BiInSe$_2$ [C2/m] | r²SCAN with spin–orbit coupling (remark: The undoped crystal's own electrons and holes change the coefficient by 10 μV/K or more up to 10²⁰ per cm³ at 300 K, up to 10²⁰ at 600 K and up to 10²⁰ at 900 K, and the second set's often at heavier doping and lower temperature too. Those values hang on the overlap, and on giving electrons and holes the same relaxation time. r2SCAN can close a real gap. HSE06 gives these bands no gap) | undoped conductivity over relaxation time (300 K) 21 ×10¹⁸ per Ω m s | undoped conductivity over relaxation time (600 K) 22 ×10¹⁸ per Ω m s | undoped conductivity over relaxation time (900 K) 24 ×10¹⁸ per Ω m s
As$_5$Ba$_8$F [I$\bar{4}$] | HSE06 with spin–orbit coupling | undoped conductivity over relaxation time (a, 900 K) 0.00067 ×10¹⁸ per Ω m s | undoped conductivity over relaxation time (c, 900 K) 0.0014 ×10¹⁸ per Ω m s
Ca$_2$GePd$_3$ [R$\bar{3}$m] | r²SCAN with spin–orbit coupling (remark: The undoped crystal's own electrons and holes change the coefficient by 10 μV/K or more up to 10²¹ per cm³ at 300 K, up to 10²¹ at 600 K and up to 10²¹ at 900 K, and the second set's often at heavier doping and lower temperature too. Those values, of which some even have their sign reversed, hang on the overlap, and on giving electrons and holes the same relaxation time) | undoped conductivity over relaxation time (300 K) 350 ×10¹⁸ per Ω m s | undoped conductivity over relaxation time (600 K) 350 ×10¹⁸ per Ω m s | undoped conductivity over relaxation time (900 K) 360 ×10¹⁸ per Ω m s
Se$_5$Sr$_6$ [C2/m] | r²SCAN with spin–orbit coupling (remark: The undoped crystal's own electrons and holes change the coefficient by 10 μV/K or more up to 10¹⁸ per cm³ at 300 K, up to 10²⁰ at 600 K and up to 10²⁰ at 900 K, and the second set's often at heavier doping and lower temperature too. Those values, of which some even have their sign reversed, hang on the gap, and on giving electrons and holes the same relaxation time. r2SCAN usually makes a gap too narrow. HSE06 gives these bands a gap of 0.71 eV) | undoped conductivity over relaxation time (300 K) 0.0020 ×10¹⁸ per Ω m s | undoped conductivity over relaxation time (600 K) 0.31 ×10¹⁸ per Ω m s | undoped conductivity over relaxation time (900 K) 1.9 ×10¹⁸ per Ω m s
AuAsO3 [C2/m] | r²SCAN with spin–orbit coupling (remark: The undoped crystal's own electrons and holes change the coefficient by 10 μV/K or more up to 10²⁰ per cm³ at 300 K, up to 10²⁰ at 600 K and up to 10²¹ at 900 K, and the second set's often at heavier doping and lower temperature too. Those values, of which some even have their sign reversed, hang on the overlap, and on giving electrons and holes the same relaxation time. r2SCAN can close a real gap. HSE06 gives these bands a gap of 0.30 eV) | undoped conductivity over relaxation time (third, 300 K) 1.9 ×10¹⁸ per Ω m s | undoped conductivity over relaxation time (third, 600 K) 4.9 ×10¹⁸ per Ω m s | undoped conductivity over relaxation time (third, 900 K) 8.3 ×10¹⁸ per Ω m s
InPPt$_5$ [P4/mmm] | r²SCAN with spin–orbit coupling (remark: The undoped crystal's own electrons and holes change the coefficient by 10 μV/K or more up to 10²⁰ per cm³ at 300 K, up to 10²¹ at 600 K and up to 10²¹ at 900 K, and the second set's often at heavier doping and lower temperature too. Those values, of which some even have their sign reversed, hang on the overlap, and on giving electrons and holes the same relaxation time. r2SCAN can close a real gap. HSE06 gives these bands no gap) | undoped conductivity over relaxation time (a, 300 K) 180 ×10¹⁸ per Ω m s | undoped conductivity over relaxation time (a, 600 K) 180 ×10¹⁸ per Ω m s | undoped conductivity over relaxation time (a, 900 K) 190 ×10¹⁸ per Ω m s | undoped conductivity over relaxation time (c, 300 K) 270 ×10¹⁸ per Ω m s | undoped conductivity over relaxation time (c, 600 K) 270 ×10¹⁸ per Ω m s | undoped conductivity over relaxation time (c, 900 K) 270 ×10¹⁸ per Ω m s
rucklidgeite (Bi$_2$PbTe$_4$) | HSE06 with spin–orbit coupling | undoped conductivity over relaxation time (300 K) 0.28 ×10¹⁸ per Ω m s | undoped conductivity over relaxation time (600 K) 1.9 ×10¹⁸ per Ω m s | undoped conductivity over relaxation time (900 K) 4.3 ×10¹⁸ per Ω m s
AgPS [Pnma] | HSE06 with spin–orbit coupling | undoped conductivity over relaxation time (600 K) 0.0020 ×10¹⁸ per Ω m s | undoped conductivity over relaxation time (900 K) 0.058 ×10¹⁸ per Ω m s